DFT results

formula  symmetry  theory  remark  result
MgZn4CdHg4Se4Te6  P1, no. 1  LDA  -  unit cell volume 558.7 Å³; number of formula units Z 1
lithium chromium oxide (LiCrO2)  C2/m, no. 12  MACE-MPA-0 (machine-learned potential)  doubtful  unit cell volume 74.04 Å³; number of formula units Z 2
Y2HfO3  I4/mmm, no. 139  revTPSS  -  unit cell volume 157.1 Å³; number of formula units Z 2
Zr2NiAuIn  Cmmm  MACE-MPA-0 (machine-learned potential)  -  unit cell volume 384.8 Å³; number of atoms in the cell 20
CdAlAsO  Pca21, no. 29  r2SCAN  -  unit cell volume 301.6 Å³; number of atoms in the cell 16
BaAg5  P6/mmm  HSEsol+SOC  -  unit cell volume 132.9 Å³; number of atoms in the cell 6
Cs2NaSmCl6  Fm-3m, no. 225  PBEsol  -  unit cell volume (Z = 4) 1241 Å³
Pb2STe  Cm  PET-MAD-S 1.6 (machine-learned potential)  -  unit cell volume 742.3 Å³; number of formula units Z 6
MnSb  P63/mmc  PBEsol  -  unit cell volume (Z = 2) 76.38 Å³
Na2GeSeCl2  P21/m, no. 11  r2SCAN+rVV10  -  unit cell volume (24 atoms) 541.2 Å³
LaPt4Al3  C2/m, no. 12  PBEsol  -  unit cell volume (16 atoms) 278.1 Å³; volume per atom 17.38 Å³
Cu2NiPt  P4/mmm, no. 123  r2SCAN-L  -  unit cell volume (4 atoms) 50.15 Å³; volume per atom 12.54 Å³
CaSeO3  P21/m  r2SCAN  -  unit cell volume 138.0 Å³; number of formula units Z 2; volume per atom 13.80 Å³
LiICl2  P63/mmc  PBEsol+D3(BJ)  -  unit cell volume 200.1 Å³; number of atoms in the cell 8
LaNa3S3  R-3  PET-OMAD-S (machine-learned potential)  -  unit cell volume (hexagonal axes) 1069 Å³; number of formula units Z 6
Mg2Al2S5  P-3m1, no. 164  optB86b-vdW  -  unit cell volume 179.6 Å³; number of formula units Z 1
bismuth tungstate (Bi2WO6)  Cmce, no. 64  r2SCAN  -  unit cell volume 485.8 Å³; number of atoms in the cell 36
1T-vanadium diselenide  -  r2SCAN+rVV10  -  unit cell volume (Z = 1) 61.77 Å³
BaCa2  P-3m1, no. 164  r2SCAN  -  unit cell volume 147.9 Å³; number of atoms in the cell 3
Cs4SnGe8  Cm, no. 8  r2SCAN  -  unit cell volume 994.5 Å³; number of formula units Z 2
HfTaPd10  C2/m, no. 12  PET-OMat-S (machine-learned potential)  -  unit cell volume (Z = 2) 376.9 Å³; volume per atom 15.70 Å³
Ti3NbSn2  P-3m1  r2SCAN  -  unit cell volume (6 atoms) 109.1 Å³
Nb2SbO7F  Cmmm, no. 65  PBEsol  -  unit cell volume 264.0 Å³; number of atoms in the cell 22
ordered TlBa0.5Ca0.5PO4  P-3m1, no. 164  HSE06  -  unit cell volume 212.5 Å³; number of atoms in the cell 14; volume per atom 15.18 Å³
Nb2NiSi2  C2/m, no. 12  r2SCAN  -  unit cell volume (10 atoms) 141.3 Å³; volume per atom 14.13 Å³
BaCuSeI  Cc  r2SCAN+rVV10  -  unit cell volume 499.7 Å³; number of formula units Z 4
cubic lead zirconate  Pm-3m, no. 221  r2SCAN  -  unit cell volume (Z = 1) 72.07 Å³; volume per atom 14.41 Å³
Pb3Mg2Sn3S8  Cm, no. 8  PET-OMAD-S (machine-learned potential)  -  unit cell volume 730.5 Å³; number of atoms in the cell 32
TiCoGa2  Cmcm, no. 63  vdW-DF2  -  unit cell volume 245.6 Å³; number of atoms in the cell 16
Zr2Ga  P63/mmc, no. 194  r2SCAN  -  unit cell volume (Z = 2) 119.7 Å³
EuAl4  I4/mmm, no. 139  PBEsol  -  unit cell volume (Z = 2) 204.0 Å³
Eu2Co(BO3)2  C2/m, no. 12  r2SCAN+U  -  unit cell volume (Z = 2) 248.8 Å³